At the r²SCAN level, W2Co5Ni [Amm2] shows a conventional cell volume (Z = 2) of 184.2 Å³ and a volume per atom of 11.51 Å³.
At the HSE level, Rb4H4TeSSe2 [Cm] shows a conventional cell volume (24 atoms) of 744.7 Å³.
At the r2SCAN+D3(BJ)-ATM level, RhTa4 [I4/m] shows a conventional cell volume of 169.6 Å³ and a number of formula units Z of 2.
According to r²SCAN, B2 AlIr has a conventional cell volume of 26.98 Å³ and a number of formula units Z of 1.
According to r2SCAN+U, magnesium bichromate [C2] has a conventional cell volume (Z = 2) of 276.4 Å³ and a volume per atom of 13.82 Å³.
According to mBEEF, PdMgSrGe2 [I-4m2] has a conventional cell volume (Z = 2) of 206.6 Å³.
At the r2SCAN+D3(BJ) level, ScLuTe2BrCl [Pmm2] shows a conventional cell volume of 186.2 Å³ and a number of atoms in the cell of 6.
According to PET-OMat-S (machine-learned potential), Cu4Y3Si2 [C2/m] has a conventional cell volume (18 atoms) of 333.8 Å³.
According to r2SCAN+U, CaNiSnO9P2 [Pnma] has a conventional cell volume (Z = 4) of 703.9 Å³.
At the r²SCAN level, CuPdPt2Mg4 [R-3m] shows a conventional cell volume (hexagonal axes, 24 atoms) of 370.8 Å³.
According to HISS, ZnHg2CdTe4 [Pm] has a conventional cell volume of 264.3 Å³ and a number of formula units Z of 1.
At the r²SCAN level, Zr5Ni3 [P4/mmm] shows a conventional cell volume (Z = 1) of 144.1 Å³.